First-principles data

r2SCAN with spin–orbit coupling run on MnWB (space group Pnma) finished: orbital moment μL of Mn for b-axis magnetisation = 0.061 μB, local orbital moment on W for spin quantisation along the c axis = -0.001 μB, local orbital moment on Mn for spin quantisation along the c axis = 0.056 μB
r2SCAN+rVV10 run on cubic PbSe(100) with a cubic BaZrO3(100) overlayer finished: work of separation (WoS) = 1.14 J m⁻², minimum interfacial distance = 2.79 angstrom, interface dipole potential = -0.45 eV
r²SCAN run on Sc16O15 (space group R-3m) finished: incompressibility = 181 GPa
r2SCAN+rVV10 run on Tl3Ge2Br7 (space group I4/mmm) finished: effective hole mass parallel to the ab plane = 0.089 mₑ, hole effective mass along the c axis = 37 mₑ
r2SCAN with spin–orbit coupling run on NaBaSbS3 (space group P21/c), electrons finished: Seebeck coefficient α for a doping density of 1e+18/cm³ at room temperature = -554 uV/K, Seebeck coefficient α for a doping density of 1e+19/cm³ at room temperature = -356 uV/K, Seebeck coefficient α for a doping density of 1e+20/cm³ at room temperature = -164 uV/K, Seebeck coefficient α for a doping density of 1e+21/cm³ at room temperature = -43 uV/K
r2SCAN+rVV10 run on BaCsAs (space group Pnma) finished: energy above hull (E_hull) = 0.0 meV per atom, cohesive energy Ec = 3.04 eV per atom, mass density = 4.74 g/cm3
linear response in r2SCAN run on Be3Ni (space group P21/m) finished: λ = 0.39
r2SCAN+rVV10 run on Sr5As2P6 (space group C2/m) finished: ⟨V_Bader⟩(Sr) = 19.8 Å³, ⟨V_Bader⟩(As) = 35.9 Å³, ⟨V_Bader⟩(P) = 28.3 Å³
r2SCAN+rVV10 run on Cs2Pb2BrCl5 (space group Amm2) finished: electron DOS effective mass = 0.52 mₑ, conduction-band effective DOS at room temperature = 9.4e+18 cm⁻³, E_CB2 − E_CB1 = 0.03 eV, mh* = 0.29 mₑ, density of states effective mass of holes = 0.28 mₑ, effective density of states in the valence band at room temperature = 3.6e+18 cm⁻³
r²SCAN run on chromium(II) orthosilicate (Cr2SiO4) (space group Fddd) finished: shear elastic modulus = 69 GPa, elastic modulus = 173 GPa
r2SCAN+rVV10 with HSE06 band edges run on Al2CaBa2P4 (space group C2/m), Si at the Al position, at the defect's most favorable μ limit finished: formation energy with the Fermi level at midgap = 0.54 eV
GGA-PBEsol run on (110) Cu2LaF6 surface (space group C2/m), 7.4 Å thick finished: largest single-site spin moment (m_max) = 0.465 μB
r2SCAN+rVV10 run on Sn2NaCl5 (space group Pnnm) finished: Na-projected ⟨ωph⟩ = 147 1/cm, Sn-projected ⟨ωph⟩ = 88 1/cm, Cl-projected ⟨ωph⟩ = 144 1/cm
r2SCAN+rVV10 run on non-crystalline Hf0.46La0.23Ti0.22Si0.09Ox (remark: a learned potential made the glass) finished: ρ = 7.033 g/cm3, Young's modulus E = 122.831 GPa, average cation coordination number = 6.330, average bond distance = 2.165 angstrom, formation energy = -3.604 eV per atom
r²SCAN run on Sn2GaLa8 (space group C2/m) finished: electric field gradient (EFG) Vzz at gallium nuclei = 2.71 ×10²¹ V/m², EFG asymmetry parameter η at the Ga site = 0.63, magnitude of the Ga quadrupole coupling constant = 11.2 MHz, highest Ga NQR frequency = 5.97 MHz, electric field gradient (EFG) Vzz at tin nuclei = -4.65 ×10²¹ V/m², EFG asymmetry parameter η at the Sn site = 0.84
r2SCAN+rVV10 run on C4H8CdO6 (space group P21/c) finished: me* at 9° from the (100) plane normal = 0.76 mₑ, effective mass mn* for electrons 9° away from the c axis = 0.96 mₑ, me*[010] = 1.1 mₑ